Computed values

Formula & Space group & Functional & ε$_{∞}$ (HSE06) \\
\hline
Pb(HCO2)2 & Imm2 & HSE06, on the structure from r2SCAN & 3.09 \\